Ti4CO5 (C2/m) by DFT (r2SCAN) -> conventional cell volume (20 atoms) 216.8 Å³, volume per atom 10.84 Å³
Hf3Zr3PtSb2 (P-62m) by DFT-PBEsol -> conventional cell volume (Z = 1) 189.0 Å³
EuGe2-type barium disilicide by hybrid DFT (HSE06) -> cell volume V (Z = 1) 76.17 Å³
NbMoSi (P-62m) by PET-OMAD-S (machine-learned potential) -> unit-cell volume 136.2 Å³, number of formula units Z 3, volume per atom 15.14 Å³
ScMnSn2 (Pbam) by DFT (r2SCAN) -> unit cell volume (48 atoms) 1008 Å³, volume per atom 20.99 Å³
Sc3BP4 (R3m) by PET-MAD-S 1.6 (machine-learned potential) -> volume of the unit cell (hexagonal axes) 532.4 Å³, number of formula units Z 3
Mg2Zn2S3Se (P3m1) by MACE-MPA-0 (machine-learned potential) -> volume of the conventional unit cell 181.6 Å³, number of formula units Z 1
BaAu2B2 (I4/mmm) by MACE-MPA-0 (machine-learned potential) -> cell volume V (Z = 2) 202.5 Å³
MnFeCo3Ni3 (P-4m2) by DFT-PBEsol -> volume of the conventional unit cell (8 atoms) 84.80 Å³
yttrium oxychloride (P4/nmm) by DFT (LDA) -> cell volume V 95.00 Å³, number of formula units Z 2
Ta2BP (P6_3/mmc) by PET-OMAD-S (machine-learned potential) -> unit cell volume 110.2 Å³, number of formula units Z 2
Bi2In13Se21 (R-3) by r2SCAN+rVV10 -> cell volume V (hexagonal axes, 108 atoms) 2847 Å³
Ba4Ga2O7 (P2_1/c) by hybrid DFT (HSE06) -> cell volume V 1384 Å³, number of formula units Z 6, volume per atom 17.75 Å³
SbAlO3 (R3m) by DFT (r2SCAN) -> cell volume V (hexagonal axes) 171.3 Å³, number of formula units Z 3
K4Cd4As2BiSb (I4mm) by hybrid DFT (HSE06) -> conventional cell volume 733.2 Å³, number of atoms in the cell 24
Cr2SnSe5 (Pca21) by r2SCAN+rVV10 -> cell volume 1427 Å³, number of formula units Z 8, volume per atom 22.29 Å³
Li2AlGaTe4 (Pc) by hybrid DFT (HSE06) -> cell volume (16 atoms) 478.9 Å³
scandium monosulfide (P6_3/mmc) by DFT (r2SCAN) -> unit cell volume 72.05 Å³, number of atoms in the cell 4
HfGaSe (P4/nmm) by hybrid DFT (HSE06) -> unit cell volume (Z = 2) 113.2 Å³
cubic perovskite BaRuO3 (Pm-3m) by SevenNet-0 (machine-learned potential) -> volume of the unit cell (5 atoms) 67.27 Å³, volume per atom 13.45 Å³
BaY2MnO5 (Immm) by DFT-PBEsol -> unit cell volume 246.3 Å³, number of atoms in the cell 18, volume per atom 13.68 Å³
ScPb (Pnma) by DFT-PBEsol -> unit cell volume (Z = 4) 196.2 Å³
NiAl3 (C2/m) by DFT (r2SCAN) -> cell volume (8 atoms) 110.8 Å³
Y3In3GaAlN8 (C222) by SevenNet-l3i5+D3(BJ) (machine-learned potential) -> cell volume (32 atoms) 404.0 Å³, volume per atom 12.63 Å³
Ca3AlSb3 (Pnma) by r2SCAN+rVV10 -> conventional cell volume 820.1 Å³, number of formula units Z 4, volume per atom 29.29 Å³
otavite (cadmium carbonate) (R-3c) by MS2 -> conventional cell volume (hexagonal axes, 30 atoms) 345.3 Å³, volume per atom 11.51 Å³
In3AlB2N6 (Cm) by DFT-PBEsol -> volume of the unit cell 275.8 Å³, number of atoms in the cell 24
La2InAl (P4/mmm) by DFT (r2SCAN) -> volume of the conventional unit cell 117.5 Å³, number of formula units Z 1
KGdPdO3 (C2/m) by DFT (r2SCAN) -> cell volume 361.9 Å³, number of atoms in the cell 24
NaO2Cl (C2/c) by DFT (LDA) -> unit cell volume (Z = 4) 218.9 Å³, volume per atom 13.68 Å³
Na2PdF3Cl (Amm2) by DFT (r2SCAN) -> cell volume V (Z = 2) 217.2 Å³
GeSiO4 (P6_3mc) by DFT-PBEsol -> conventional cell volume 227.1 Å³, number of formula units Z 2